Simulation summary

r2SCAN run on Al5Ir2Sr (space group Immm, #71) finished: mean Bader basin volume (Sr) = 19.2 Å³, mean Bader basin volume (Ir) = 40.6 Å³, mean Bader basin volume (Al) = 10.4 Å³
HSE12 run on Al3GaN3P (space group Cm, #8) finished: calculated smallest direct gap = 1.017 eV
r2SCAN+rVV10 run on a-W0.36Nb0.31Ta0.28Pb0.05O2.6 (remark: a learned potential made the glass; the cells have voids) finished: longitudinal speed of sound = 3.25 km/s, transverse speed of sound = 1.86 km/s
r2SCAN+rVV10 run on Cmcm Pd3S(001) on Fm-3m VN(100) finished: work of separation = 1.59 J/m², shortest distance across = 2.01 Å
HSE06 run on alpha-aluminium oxide (space group R-3c, #167), O–O complex (O_i–O_i) (remark: O_i–O_i(-4) may not be converged) finished: transition level above valence band (-2/-4) = 4.62 eV, transition level below conduction band (-2/-4) = 3.48 eV
r2SCAN+rVV10 run on BaAu2P4(001) (Fddd)/Si(100) (Fd-3m) junction, fit 4 finished: shortest distance across = 2.26 Å
r2SCAN run on CaFSbZn (space group P4/nmm, #129) finished: quadrupole coupling size (Zn) = 3.24 MHz, highest NQR line (Zn) = 0.971 MHz, field gradient Vzz (Sb) = 4.44 ×10²¹ V/m², field gradient's asymmetry (Sb) = 0.00, quadrupole coupling size (Sb) = 58.3 MHz, highest NQR line (Sb) = 17.5 MHz
HSE12 run on Cl3Li6N (space group P-3m1, #164), (11-20) face, 5.4 Å thin film finished: surface electron affinity = 1.22 eV
HSE06 run on Rh3Zn2Sb (space group P-3m1) finished: elastic constant C33 = 302.2 GPa, elastic constant C44 = 55.91 GPa, Poisson's ratio (Hill average) = 0.345, longitudinal speed of sound in a polycrystal = 5.080 km/s, transverse speed of sound in a polycrystal = 2.469 km/s, elastic Debye temperature = 339.1 K
r2SCAN run on CSb2ScY3 (space group Immm, #71) finished: formation energy = -1.02 eV/atom
r2SCAN run on Ag3Al2La (space group P6/mmm, #191), (0001) face, half a layer of Ag termination above LaAl2 finished: surface energy = 1.24 J/m2
r2SCAN run on Ga3Sr2Zn (space group Fmmm, #69) finished: daylight through a 10 nm film = 55 %, width of hyperbolic range = 0.00 eV, mean interband ε2 from 800 to 2500 nm = 22